Simulation summary

NaCuHf2Se5 (space group Cmcm) by HSE06 hybrid DFT => cell volume (Z = 4) 866.9 Å³, volume per atom 24.08 Å³
Hf2Ta3NbN6 (space group P-6m2) by r2SCAN meta-GGA => cell volume 130.8 Å³, number of atoms in the cell 12
Sr6ScAl(BO3)6 (space group R-3) by r2SCAN meta-GGA => cell volume (hexagonal axes, Z = 3) 1130 Å³
PdNiGe (space group P4/nmm) by DFT (PBEsol) => cell volume (6 atoms) 79.66 Å³